C$_{16}$H$_{8}$O$_{8}$Th (C2/c, No. 15) / r2SCAN+rVV10 / hull distance 185 meV atom⁻¹ / cohesive energy per atom 5.91 eV per atom / calculated density 2.15 g/cm3 / ΔH$_{f}$ (incl. SOC) -0.727 eV per atom